Calculated properties

| formula | space group | theory | result |
|---|---|---|---|
| Li3Al | I4/mmm | DFT (PBEsol) | volume of the conventional unit cell (16 atoms) 265.1 Å³ |
| UHg2 | P6/mmm | hybrid DFT (HSE06) | volume of the conventional unit cell 69.29 Å³; number of atoms in the cell 3 |
| SrGa2As2 | R-3m | SevenNet-l3i5 (machine-learned potential) | volume of the conventional unit cell (hexagonal axes, Z = 3) 380.2 Å³; volume per atom 25.35 Å³ |
| FeCo5Ge2 | I4/mmm | DFT (PBEsol) | volume of the conventional unit cell (Z = 2) 176.1 Å³ |
| Sc7Ga2Te2 | Imm2 | r2SCAN+rVV10 | volume of the conventional unit cell (22 atoms) 495.9 Å³ |
| EuMgF4 | Cmc21 | r2SCAN+rVV10 | volume of the conventional unit cell 313.7 Å³; number of formula units Z 4 |
| Mg2NbMoO6 | R3 | r2SCAN+U | volume of the conventional unit cell (hexagonal axes) 332.7 Å³; number of formula units Z 3 |
| Hf2ZrTiSi4 | Pm | DFT (PBEsol) | volume of the conventional unit cell 130.7 Å³; number of formula units Z 1 |
| Ga2SnTe | I-42d | HSEsol+SOC | volume of the conventional unit cell 465.6 Å³; number of atoms in the cell 16; volume per atom 29.10 Å³ |
| NbVMo | P3m1 | MS-PBEl | volume of the conventional unit cell 46.75 Å³; number of atoms in the cell 3; volume per atom 15.58 Å³ |
| B1 ZnTe | - | DFT (PBEsol) | volume of the conventional unit cell (8 atoms) 181.4 Å³; volume per atom 22.67 Å³ |
| TiMo2Co | Imm2 | DFT (PBEsol) | volume of the conventional unit cell (Z = 2) 112.7 Å³; volume per atom 14.09 Å³ |
| Mg3ZnN | Pm-3m | BLYP | volume of the conventional unit cell 80.71 Å³; number of formula units Z 1 |
| Na3Ca2Ti3O8 | R-3m | DFT (r2SCAN) | volume of the conventional unit cell (hexagonal axes) 556.3 Å³; number of atoms in the cell 48; volume per atom 11.59 Å³ |
| BaCO3 | R3m | MACE-MPA-0 (machine-learned potential) | volume of the conventional unit cell (hexagonal axes) 241.8 Å³; number of atoms in the cell 15 |
| GdNi2Ge2 | I4/mmm | DFT (r2SCAN) | volume of the conventional unit cell (Z = 2) 161.1 Å³ |